Computed values

Pt2ZnGa2(02-21) surface (space group P-3m1, #164)
functional: r2SCAN
electron work function: 4.44 eV

TiMn2Pt3(010) surface (space group Cmmm, #65), d_slab = 5.9 Å
functional: PBEsol
remark: not the ground state
electron work function: 4.73 eV

Nb4NiP (space group P4/mcc), (101) surface, 7.7 Å film
functional: SCAN+rVV10
electron work function: 4.19 eV

In3GaTe4 (space group R-3m), (11-20) surface, 10.7 Å film
functional: PBEsol
electron work function: 4.38 eV

SrAu3Sn2(001) surface (space group C2/m, #12), d_slab = 13.2 Å
functional: HISS
electron work function: 3.59 eV

TmMgGa(0001) surface (space group P-62m, #189), outermost layer Mg3Ga2, subsurface Tm3Ga
functional: r2SCAN
electron work function: 3.74 eV

CaIr3Si7(0001) surface (space group R-3c, #167), outermost layer 3 Si, subsurface Ir3Si
functional: r2SCAN
electron work function: 4.90 eV

ErPtIn(0001) surface (space group P-62m, #189), outermost layer Pt2In3, subsurface Er3Pt
functional: r2SCAN
electron work function: 4.10 eV